Simulation summary

With r2SCAN+rVV10, we obtain for Tb5CsS8 (C2/m) a formation energy per atom of -2.34 eV atom⁻¹. Calculations on UPdGe (P-62m) with BEEF-vdW (remark: doubtful: it includes the strain energy of another functional's geometry) yield a formation energy per atom of -0.35 eV atom⁻¹. Calculations on ZnAg14Si (Amm2) with r²SCAN yield a formation energy per atom of 0.06 eV atom⁻¹. Calculations on BeZn2CdS4 (P-42m) with SevenNet-0 (machine-learned potential) yield a formation energy per atom of -0.79 eV atom⁻¹. Calculations on Ca8As2S5 (I4/mmm) with r²SCAN yield a formation energy per atom of -1.98 eV atom⁻¹. Calculations on Sc5Tc3B4 (Pmmm) with r²SCAN yield a formation energy per atom of -0.43 eV atom⁻¹. With B3LYP, we obtain for Mg31SrGe16 (I-43m) a formation energy per atom of -0.41 eV atom⁻¹. Calculations on TiCrF8 (P21/c) with r2SCAN+U+rVV10 yield a formation energy per atom of -3.09 eV atom⁻¹. Calculations on NiCoB2 (Pmc21) with mBEEF (remark: doubtful: it includes the strain energy of another functional's geometry) yield a formation energy per atom of -0.23 eV atom⁻¹. Calculations on Ti3SSe2Te3 (P3m1) with HSE (remark: doubtful: it includes the strain energy of another functional's geometry) yield a formation energy per atom of -1.08 eV atom⁻¹. Calculations on cubic silicon pyrophosphate (Pa-3) with HSE06+D3 yield a formation energy per atom of -2.43 eV atom⁻¹. With HSE, we obtain for MgCaSrAs2 (Cmc21) a formation energy per atom of -1.23 eV atom⁻¹. With r2SCAN+D3(BJ), we obtain for ZrHfSSe3 (Pm) a formation energy per atom of -1.65 eV atom⁻¹. With GGA-PBEsol, we obtain for La2Ag5PtAl4 (Cmmm) a formation energy per atom of -0.42 eV atom⁻¹. With r2SCAN+rVV10, we obtain for C26H18F8N4O8 (P-1) a formation energy per atom of -0.54 eV atom⁻¹. Calculations on TiSiSb (P4/nmm) with GGA-PBEsol yield a formation energy per atom of -0.57 eV atom⁻¹.